First-principles data

Ba4Bi3CdO12 [R-3c] / DFT (r2SCAN) / unit-cell volume (hexagonal axes, Z = 6) 1907 Å³
CuLa2Ni4Pd5 [Cmmm] / DFT (PBEsol) / volume of the unit cell 383.5 Å³ / number of formula units Z 2
Li2MgS4Si [I-4] / DFT (r2SCAN) / volume of the conventional unit cell (16 atoms) 324.5 Å³
CoMnTe2 [P-4m2] / rVV10 (remark: doubtful) / unit-cell volume 94.30 Å³ / number of formula units Z 1